triclinic Ag₂AlCl₆FeI₂ in P1, No. 1, superlattice with 1/1 periodicity; PBEsol; ΔE_f -0.84 eV/atom
tetragonal lithium silver zinc fluoride (LiAgZnF₆) in P4₂nm, No. 102; r²SCAN; ΔE_f -2.09 eV/atom
rhombohedral GeS₂Sr in R3̄m, No. 166; r²SCAN; ΔE_f -1.21 eV/atom
Pb4Hg2Se3Te3 in Cm; r²SCAN (remark: doubtful: it includes the strain energy of another functional's geometry); ΔE_f -0.37 eV/atom
monoclinic lead copper chloride (Pb₅Cu₂Cl₁₂) in C2/m, No. 12; r2SCAN+rVV10; ΔE_f -1.22 eV/atom
rhombohedral rubidium plutonium titanium oxide (Rb₂Pu₃TiO₁₂) in R3̄m, No. 166; r²SCAN; ΔE_f -2.65 eV/atom
orthorhombic S₇Sb₂Zr₂ in Imm2, No. 44; r2SCAN+rVV10; ΔE_f -1.04 eV/atom
trigonal hafnium silicide (Hf₁₀Si₇) in P3̄1m, No. 162; r²SCAN; ΔE_f -0.76 eV/atom
tetragonal Nd-Zn-Al compound NdZn₂Al₂ in I4/mmm, No. 139; r²SCAN; ΔE_f -0.50 eV/atom
monoclinic La-Pd-Al compound La₂PdAl₂ in C2/m, No. 12; HSE06 (remark: doubtful: it includes the strain energy of another functional's geometry); ΔE_f -0.70 eV/atom
orthorhombic Ta-Ga compound Ta₃Ga in Cmcm, No. 63; PBEsol; ΔE_f -0.15 eV/atom
monoclinic SbSc₄SeTe₂ in P2/m, No. 10; r²SCAN; ΔE_f -1.38 eV/atom
Pt2B in P63/mmc; SCAN; ΔE_f -0.23 eV/atom
tetragonal Hf-Cu-Zn compound Hf₃CuZn₂ in P4/mmm, No. 123; r²SCAN; ΔE_f -0.17 eV/atom
trigonal C₆N₆Na₂Pt in P3̄1m, No. 162; AM05 (remark: doubtful: it includes the strain energy of another functional's geometry); ΔE_f 0.14 eV/atom
cubic Zn-Ir-Sn compound Zn₃IrSn₈ in Pm3̄m, No. 221; MACE-MPA-0 (machine-learned potential); ΔE_f -0.02 eV/atom
ZrSiC2 in Pmm2; MACE-MPA-0 (machine-learned potential); ΔE_f 0.36 eV/atom
zircon-type AsO₄Sc; HSE06; ΔE_f -2.36 eV/atom
triclinic C₁₂H₁₅Br₃ in P1̄, No. 2; r2SCAN+rVV10; ΔE_f -0.10 eV/atom
cubic W-Cr compound W₇Cr in Im3̄m, No. 229; revTPSS; ΔE_f 0.05 eV/atom
Ag3Cu7 in P4mm; BEEF-vdW (remark: doubtful: it includes the strain energy of another functional's geometry); ΔE_f 0.09 eV/atom
Ag2Se in Pnma; HSE06; ΔE_f -0.15 eV/atom; vs experiment: Ag2Se (P212121): formation enthalpy = -38 kJ/mol (298 K)
rhombohedral AlAsIn₄Sb₄ in R3m, No. 160; r²SCAN; ΔE_f -0.24 eV/atom
monoclinic Be₈Sb₁₅Si₈Sn in C2, No. 5; PBEsol; ΔE_f 0.11 eV/atom
monoclinic Au-Ag-Cu-Zn compound Au₂AgCu₂Zn₂ in C2/m, No. 12; PET-OMat-S (machine-learned potential); ΔE_f -0.10 eV/atom
Ca6N3I2Br in P-3m1; r²SCAN; ΔE_f -1.46 eV/atom
orthorhombic CaGeNiPdSi in Pma2, No. 28, superlattice with 2/2 periodicity; r²SCAN; ΔE_f -0.66 eV/atom
Ti8Si in C2/c; r²SCAN; ΔE_f -0.21 eV/atom
TiVIn2 in P4/mmm; r²SCAN; ΔE_f -0.14 eV/atom
cubic potassium sodium thallium antimonide (KNaTlSb) in F4̄3m, No. 216; r2SCAN+rVV10; ΔE_f -0.37 eV/atom
orthorhombic AsGaInSb in Pmm2, No. 25; r²SCAN; ΔE_f -0.29 eV/atom
rhombohedral Cd₄HgSSe₄ in R3m, No. 160; optB88-vdW; ΔE_f -0.58 eV/atom